Computed values

ωB97X run on Cd2Hg2Zn4SeS7 (space group Pm, no. 6) finished: calculated energy gap = 6.27 eV
r²SCAN run on ScIn2AlO6 (space group R3, no. 146), calculated at 300 K finished: phonon frequency below which 50% of the heat is carried for a grain size of 100 nm = 89 1/cm, phonon frequency below which 90% of the heat is carried for a grain size of 100 nm = 244 1/cm
r²SCAN+rVV10 with HSE06 band edges run on WSi2N4/HfSSe van der Waals heterostructure (remark: this method failed a lab check: barrier for holes) finished: valence band offset of HfSSe with respect to WSi2N4 = -0.532 eV
r²SCAN run on LaZr4N6 (space group Cmcm, no. 63) finished: ΔEf = -1.88 eV per atom
r²SCAN run on In6Ga2Bi (space group C2/m, no. 12) finished: unscreened plasma frequency = 6.23 eV, vF,rms = 9.48 ×10⁵ m/s, λ × ρ0 = 12.6 ×10⁻¹⁶ Ω m², minimum unscreened plasma frequency = 5.56 eV, Drude plasma energy (maximum over directions) = 7.04 eV, ρλ product along the best axis = 10.3 ×10⁻¹⁶ Ω m²
LDA run on Al3BN2P2 (space group P-4m2) finished: volume per atom = 12.6 Å3/atom
r²SCAN with HSE06 band edges run on scandium tantalate (space group Pnc2, no. 30), point defect Sc(Ta), defect formation energy minimized over growth conditions finished: E_f(q = +2, EF = E_VBM) = 1.95 eV, E_f(q = +1, EF = E_VBM) = 2.72 eV, E_f(q = -1, EF = E_VBM) = 4.42 eV, E_f(q = -2, EF = E_VBM) = 5.78 eV
r²SCAN run on La2Ni4SnSb3 (space group P-4m2, no. 115) finished: CIE 1976 lightness = 73, a* (CIELAB colour) = 0.00, CIELAB b* = 7, C*ab = 7
r²SCAN+rVV10 run on cubic LuMg(100)/orthorhombic Sr3GeO(010) interface, coincidence cell 3 finished: shortest interatomic distance across the interface = 2.13 Å, interfacial dipole shift = 1.24 eV
r²SCAN run on Li2MgSnS4 (space group Pmn21, no. 31) finished: volumetric mass density = 2.66 g/cm^3, E_hull (compound itself excluded from the hull) = -12 meV per atom, E_coh = 3.71 eV per atom
HSE06 run on Sr3CaMn2Ti2O12 (space group Cmm2, no. 35) finished: size of the largest magnetic moment inside any manganese atomic sphere = 2.58 μB
r²SCAN with HSE06 band edges run on Dy3AgGeS7 (space group P63), Ag on Dy's site (remark: further charges may be stable) finished: number of unpaired non-4f electrons (q = 0) = 0.00, number of unpaired non-4f electrons (q = -1) = 1, number of unpaired non-4f electrons (q = -2) = 0.00, number of unpaired non-4f electrons (q = -4) = 0.00